Calculated properties

compound  space group  theory  bulk modulus K [GPa]
La1 Mo1 O4  C2/c, No. 15  r2SCAN+U  132